Computed values

With r2SCAN, we obtain for BaYGa2 (P4/mmm) a volume-normalized absorption cross section of a small nanosphere in water (400–700 nm) of 18 μm²/μm³ and a volume-normalized absorption cross section of a small nanosphere in water (700–1350 nm) of 6.1 μm²/μm³. Calculations on neutral V_Al in NiCu2Al (Cm) (36-atom host supercell) with r2SCAN+rVV10 yield a density of electronic states g(E) within roughly 0.4 eV on either side of the Fermi level of 0.523 states/eV per atom. Calculations on Ba2SrZn2P4 (C2/m) with r2SCAN+rVV10 yield a K0 of 56 GPa. With HSE06 with spin–orbit coupling, we obtain for n-type conduction in CaCuP (P63/mmc) a Seebeck coefficient (1e+18 cm⁻³ doping, 900 K) of 111 uV/K, a Seebeck coefficient (1e+19 cm⁻³ doping, 900 K) of -16 uV/K, a Seebeck coefficient (1e+20 cm⁻³ doping, 900 K) of -339 uV/K and a Seebeck coefficient (1e+21 cm⁻³ doping, 900 K) of -184 uV/K. Calculations on BaYPt2Ga2 (P-3m1) with r2SCAN yield a number of 5p electrons per barium atom in filled states of 5.9, an occupied Ba 5p band centre relative to EF of -13.76 eV, a number of 4d electrons per yttrium atom in filled states of 2.1, an occupied Y 4d band centre relative to EF of -3.12 eV, a number of 5d electrons per platinum atom in filled states of 9.0 and an occupied Pt 5d band centre relative to EF of -3.35 eV. With HSE06, we obtain for H_O in a-O63.64La18.18Si18.18 (remark: this method failed its lab check; a learned potential made the glass) a standard deviation of the (+1/0) charge transition level above the VBM across sites of 0.37 eV, a standard deviation of the (0/-1) charge transition level above the VBM across sites of 0.47 eV and a standard deviation of the (+1/-1) charge transition level above the VBM across sites of 0.40 eV. Calculations on FeBrO2 (P2/c) with HSE06 yield a theoretical band-gap energy of 0.8 eV. With r2SCAN, we obtain for Sc3CuAu2 (P4/mmm) a minimum scandium–copper bond distance d_min of 2.83 angstrom and a minimum scandium–gold bond distance d_min of 2.92 angstrom. Calculations on amorphous Al43Ge42Si10Ga5 oxide with r2SCAN+rVV10 (remark: a learned potential made the glass) yield a dens. of 3.59 g/cm3. Calculations on ordered W0.5Mo0.5Ru (I4/mmm) with LDA yield a formation energy of 0.1 eV per atom. With r2SCAN, we obtain for the dilute limit of Si doping in Ti3Se4 (C2/m) (remark: it replaces Se) a dissolution energy at saturation of 1.31 eV and a volume change of -4.9 Å³ per solute atom. With r2SCAN shifted to the HSE06 gap with spin–orbit coupling, we obtain for KYPo2 (R-3m) a long-wavelength refractive index of 2.77, an optical dielectric constant of 7.65, a RI at 589 nm of 3.85, an optical anisotropy Δn in the long-wavelength limit of 0.268, a birefringence at a wavelength of 589 nm of 0.818 and an energy at which direct absorption first reaches 1 per micrometre of 1.71 eV. With r2SCAN with spin–orbit coupling, we obtain for n-type conduction in GaTaO4 (gallium tantalate) (I41md) a Seebeck coefficient (1e+18 cm⁻³ doping, 300 K) of -505 uV/K, a Seebeck coefficient (1e+19 cm⁻³ doping, 300 K) of -309 uV/K, a Seebeck coefficient (1e+20 cm⁻³ doping, 300 K) of -131 uV/K and a Seebeck coefficient (1e+21 cm⁻³ doping, 300 K) of -34 uV/K. With r2SCAN, we obtain for Sm2PuN4 (Pbam) an effective mass of electrons along the crystallographic c axis of 0.90 m_0 and a me* along b of 7.8 m_0. Calculations on MnIrBr6 (R-3) with MS1 yield a magnetic moment of 0.0 Bohr magnetons per atom. With HSE06+D3(BJ), we obtain for Zr2GeBiTe2 (P-4m2) a theoretical band-gap energy of 0.0 eV. Calculations on Zr3MnRu2 (P4/mmm) with r2SCAN yield an average partial charge on zirconium by Bader partitioning of 1.36 e, an average partial charge on manganese by Bader partitioning of -0.89 e and an average partial charge on ruthenium by Bader partitioning of -1.59 e. With r2SCAN, we obtain for Y3PdAl3Si2 (P-62m) a ħω_p of 3.1 eV, a r.m.s. band velocity at the Fermi level of 0.45 ×10⁶ m/s, a logarithmic average phonon frequency ω_log of 21 meV, a ħω̄_2 of 25 meV, a λ⟨ω²⟩ of 280 meV² and a phonon energy at which the cumulative electron-phonon coupling λ(ω) reaches half its total of 21 meV. Calculations on SrPdBi2O6 (R3) with SevenNet-l3i5 (machine-learned potential) yield a frequency of the lowest Γ-point optical mode (negative values denote imaginary frequencies) of 84.61 cm⁻¹. With r2SCAN, we obtain for LaY2Ni4In2 (C2/m) an average partial charge on lanthanum by Bader partitioning of 1.38 e, an average partial charge on yttrium by Bader partitioning of 1.55 e, an average partial charge on nickel by Bader partitioning of -0.89 e and an average partial charge on indium by Bader partitioning of -0.46 e. Calculations on CaFe2As2 (Ca122) (P-3m1) with HSE06 (remark: not the ground state; doubtful; without LO-TO splitting) yield a highest phonon wavenumber at q = 0 (without LO–TO splitting) of 244 cm⁻¹. With r2SCAN, we obtain for neutral V_Al in LaAuAl (Pnma) (aluminum chemical potential at its upper limit) an unrelaxed E_form of 1.64 eV. With r2SCAN, we obtain for NiCuAl2 (Imm2) a mass per unit volume of 5.772 g/cm3, a mean distance to the closest neighbouring atom of 2.484 angstrom, a unit-cell parameter a of 2.737 angstrom, a b of 7.813 angstrom, a length of lattice vector c of 4.741 angstrom and a mean Cu-site bond distance (CN = 12) of 2.632 angstrom. Calculations on TlSe-type In0.5Ga0.5Se with PET-OMAD-S (machine-learned potential) yield a formation energy of -0.5 eV per atom.